According to r2SCAN, orthorhombic LaFrF4 in Pnma (T = 300 K) has a κ-weighted median phonon group velocity for transport along the most conductive direction of 1.3 km/s and a κ-weighted median phonon lifetime for transport along the most conductive direction of 5.4 ps.

At the r2SCAN level, Te2O5 in P21 (at 600 K) shows a κ-weighted median phonon group velocity for transport along the most conductive direction of 2.0 km/s and a κ-weighted median phonon lifetime for transport along the most conductive direction of 7.8 ps.

At the r2SCAN level, tetragonal Cu2YKO4 in P4/mmm (T = 300 K) shows a κ-weighted median phonon group velocity for transport along the most conductive direction of 3.4 km/s and a κ-weighted median phonon lifetime for transport along the most conductive direction of 5.9 ps.

According to r2SCAN+U, suzukiite (VBaSi2O7) (T = 300 K) has a median phonon group velocity (heat-carrying modes, minimum-κ direction) of 2.7 km/s and a τ_median of heat carriers along the axis of smallest κ of 15 ps.